Calculated properties

Crystal; Space group; Case; Method; Remark; Result
TiTeH₂; R3̄m; lattice fixed to that of HfTeH₂; r2SCAN+rVV10; -; average DOS within approximately ±0.2 eV of the Fermi level 0.170 states/eV per atom
UCo4In; F-43m; -; DFT-LDA; -; "average DOS within approximately ±0.2 eV of the Fermi level 1.303 states/eV per atom; maximum site-projected spin moment 0.000 Bohr magnetons"
ZrTiPt₂Si₂; Pmc2₁; (010) facet, 14.9-Å-thick slab; r2SCAN meta-GGA; -; average DOS within approximately ±0.2 eV of the Fermi level 0.540 states/eV per atom
Ca₃Pt₂Au; Cmmm; (100) facet, 7.4-Å-thick slab; r2SCAN meta-GGA; -; average DOS within approximately ±0.2 eV of the Fermi level 0.319 states/eV per atom
CaMgAuSi2; I-4m2; -; DFT (PBEsol); -; "average DOS within approximately ±0.2 eV of the Fermi level 0.213 states/eV per atom; polycrystalline shear modulus in the Voigt-Reuss-Hill approximation 48.56 GPa; aggregate Young's modulus Y (VRH) 121.2 GPa; single-crystal elastic constant C11 134.9 GPa; single-crystal elastic constant C12 43.25 GPa; single-crystal elastic constant C13 50.13 GPa"
Ba2ScHfO6; Fm-3m; -; DFT (PBEsol); -; "average DOS within approximately ±0.2 eV of the Fermi level 0.716 states/eV per atom; polycrystalline shear modulus in the Voigt-Reuss-Hill approximation 80.55 GPa; aggregate Young's modulus Y (VRH) 204.1 GPa; single-crystal elastic constant C11 283.8 GPa; single-crystal elastic constant C12 76.72 GPa; single-crystal elastic constant C44 68.03 GPa"
MoVN; P3m1; -; DFT-LDA; -; "average DOS within approximately ±0.2 eV of the Fermi level 0.676 states/eV per atom; mean Fermi velocity ⟨vF⟩ 4.785 10⁵ m/s"
Co₃Sn₂; P4/mmm; -; r2SCAN meta-GGA; doubtful; "average DOS within approximately ±0.2 eV of the Fermi level 0.470 states/eV per atom; spin polarization near the Fermi level -39.53 %"
MnP-type platinum monogermanide; -; +1.5% biaxial (100) strain at constant perpendicular cell length; vdW-DF2; -; "average DOS within approximately ±0.2 eV of the Fermi level 0.400 states/eV per atom; strain energy 4.318 meV/atom; avg. in-plane stress (+ = tension) 2.287 GPa"
PtCo₃Ni; R3m; [010] axis strained uniaxially by -0.75%; HSE06 hybrid DFT; -; "average DOS within approximately ±0.2 eV of the Fermi level 0.264 states/eV per atom; spin polarization near the Fermi level -4.22 %; maximum site-projected spin moment 2.236 Bohr magnetons; strain energy -5.554 meV/atom; stress along the uniaxial loading direction (positive for tension) -1.716 GPa"
Re₃Pt; Pm3̄m; lattice fixed to that of Mn₃Pt; r2SCAN meta-GGA; -; "average DOS within approximately ±0.2 eV of the Fermi level 0.834 states/eV per atom; mean Fermi velocity ⟨vF⟩ 4.880 10⁵ m/s"
WMoCrC₃; P6̄; -; revTPSS; -; average DOS within approximately ±0.2 eV of the Fermi level 0.235 states/eV per atom
ScNiC₂; P4/nmm; -; r2SCAN meta-GGA; -; average DOS within approximately ±0.2 eV of the Fermi level 0.393 states/eV per atom
SmCd2; -; (10-10) film, about 9 Å thick, with In for the outermost Cd; DFT (PBEsol); -; "average DOS within approximately ±0.2 eV of the Fermi level 3.358 states/eV per atom; spin polarization near the Fermi level 69.86 %; maximum site-projected spin moment 5.566 Bohr magnetons"
AgZn₅; Cmmm; +2.4% biaxial (001) strain at constant perpendicular cell length; r2SCAN meta-GGA; -; "average DOS within approximately ±0.2 eV of the Fermi level 0.284 states/eV per atom; avg. in-plane stress (+ = tension) 4.310 GPa"
In₃Ga₂AsSb₄; R3m; +1% biaxial strain parallel to (0001); DFT (PBEsol); -; "average DOS within approximately ±0.2 eV of the Fermi level 0.048 states/eV per atom; strain energy 1.757 meV/atom; avg. in-plane stress (+ = tension) 0.940 GPa"
La₂Cr₂CSi₂; I4/mmm; (100) facet, 9.9-Å-thick slab; DFT (PBEsol); -; "average DOS within approximately ±0.2 eV of the Fermi level 0.819 states/eV per atom; spin polarization near the Fermi level -6.35 %; maximum site-projected spin moment 1.229 Bohr magnetons"
BaLaCd₂Zn₂; P3̄m1; lattice fixed to that of BaLaAu₂Zn₂; r2SCAN meta-GGA; -; "average DOS within approximately ±0.2 eV of the Fermi level 1.043 states/eV per atom; Drude ħω_p (rms average over x, y and z) 3.748 eV; in-plane Drude plasma frequency 4.261 eV; c-axis unscreened plasma energy 2.413 eV; direction-averaged ρλ 15.07 10⁻¹⁶ Ω m²; bulk resistivity × MFP, basal plane 12.53 10⁻¹⁶ Ω m²"
RuCoPbO6; P312; at 2 GPa; r2SCAN meta-GGA; -; "average DOS within approximately ±0.2 eV of the Fermi level 0.348 states/eV per atom; spin polarization near the Fermi level 64.97 %; maximum site-projected spin moment 1.042 Bohr magnetons"
ZrAg₂Au; I4/mmm; -; PBEsol+SOC; -; average DOS within approximately ±0.2 eV of the Fermi level 0.597 states/eV per atom
Ni3Bi; I4/mmm; -; DFT-LDA; -; "average DOS within approximately ±0.2 eV of the Fermi level 0.803 states/eV per atom; mean Fermi velocity ⟨vF⟩ 3.696 10⁵ m/s"
SnGe₂; P3̄m1; +1% biaxial strain parallel to (0001); r2SCAN meta-GGA; -; "average DOS within approximately ±0.2 eV of the Fermi level 0.044 states/eV per atom; strain energy 2.246 meV/atom; avg. in-plane stress (+ = tension) 1.312 GPa"
Ir₂Co₃; I4/mmm; -; r2SCAN meta-GGA; doubtful; "average DOS within approximately ±0.2 eV of the Fermi level 1.204 states/eV per atom; spin polarization near the Fermi level -10.07 %; maximum site-projected spin moment 1.807 Bohr magnetons"
ErPtO₂; R3̄m; lattice fixed to that of ErNiO₂; DFT (PBEsol); doubtful; "average DOS within approximately ±0.2 eV of the Fermi level 1.284 states/eV per atom; mean Fermi velocity ⟨vF⟩ 1.570 10⁵ m/s; spin polarization near the Fermi level -46.80 %"